{"compound": "Y8CoIn3", "space_group": "P63mc", "system": "neutral Y-on-In antisite, 24-atom cell", "method": "r2SCAN meta-GGA", "mean outward shift of the defect site's first shell of neighbours [Å]": 0.031, "largest shift of a host atom [Å]": 0.140}